Computed values

Task: estimate the G0W0@r2SCAN+U result for tetragonal VMn4O5 in I4/m, No. 87 (start: r²SCAN+U).
Answer: G0W0 band gap starting from r2SCAN+U 1.59 eV, minimum direct quasiparticle gap within a single spin channel (G_0W_0, r²SCAN+U starting point) 1.78 eV, spin splitting of the conduction band minimum from G0W0 on top of r2SCAN+U 0.00 eV and spin splitting ΔE_VBM (G₀W₀/r²SCAN+U) 0.00 eV